With r2SCAN, we obtain for Cu₂MgSe₄Si (space group I-42m) (calculated at 300 K) an intragranular κ_lat along the a axis (grain size 100 nm) of 2.4 W m⁻¹ K⁻¹, a κL along b in a single 100 nm grain of 2.4 W m⁻¹ K⁻¹ and a single-grain lattice thermal conductivity κl (c axis, 100 nm grain) of 1.8 W m⁻¹ K⁻¹.
With HSE06 + SOC, we obtain for tungsten dinitride (space group Fd-3m) a ni(900 K) of 2.6e+16 per cm³.
Calculations on Cl₂CsCu₂I (space group P2₁/m) with HSE06 yield an ε∞ of 3.44, a refractive index of 1.85, an optical anisotropy Δn of 0.077, a R (below Eg) of 0.089 and an electronic part of the polarisability (αel) of 17.6 Å³ per formula unit.
With r²SCAN+rVV10, we obtain for C₂₀H₂₀S₄Sn (space group I-4) a formation energy per atom of 0.0 eV atom⁻¹.
Calculations on CsGeLuS₃ (space group P2₁/m) with r²SCAN+rVV10 yield a formation energy per atom of -1.5 eV atom⁻¹.
With r2SCAN, we obtain for actinium silver germanide (AcAg₂Ge₂) (space group I4/mmm) an average volume per atom of 22 Å3/atom.
Calculations on ZrCuZn (space group Immm) with r2SCAN yield a product of resistivity and electron mean free path along the least favourable axis of 26.2 ×10⁻¹⁶ Ω m².
Calculations on CoTa2F12 (space group P-1) with r²SCAN+U+rVV10 yield a ratio of bulk to shear moduli (K/G) of 1.41, a longitudinal sound velocity of 2.98 km/s, a S-wave velocity VS of 1.80 km/s, an average speed of sound of 1.99 km/s, a ΘD of 251 K and a glass limit of κ_lat of 0.66 W m⁻¹ K⁻¹.
Calculations on aluminum substituting for magnesium in ordered Mg₀.₅Zn₀.₅Se (space group Pmc2₁) (in the growth environment that most promotes this defect) with r²SCAN+rVV10 with HSE06 band edges yield a defect formation energy at the valence band maximum (q = +1) of -1.86 eV, a defect formation energy at the valence band maximum (q = 0) of 1.10 eV and a defect formation energy at the valence band maximum (q = -1) of 4.49 eV.
With r2SCAN, we obtain for TaCoIr (space group P63/mmc) an electronic density of states at the Fermi level N(EF) of 0.58 per eV per atom.
With r2SCAN, we obtain for the Sr-Mg-Ag compound Sr₂MgAg (space group Amm2) a bulk modulus K of 23 GPa.
Calculations on monoclinic ScOF (space group P21/c) with r²SCAN+SOC yield a calculated minimum direct band gap of 5.174 eV.
Calculations on VAu₂/SiGe(110) with r2SCAN yield an interfacial energy of 0.65 J m⁻².
Calculations on ClCuSeTe (space group P2₁/c) with HSE06 yield a calculated Eg (1L) of 2.02 eV.
With r2SCAN, we obtain for the Rh-In-Bi compound RhInBi (space group F-43m) a Bader volume averaged over Rh sites of 21.3 Å³, a Bader volume averaged over In sites of 20.6 Å³ and a Bader volume averaged over Bi sites of 26.4 Å³.
With LDA, we obtain for half-Heusler PdSbY (-3.6% (001) biaxial strain, out-of-plane dimension fixed) a calculated electronic band gap of 0.2 eV.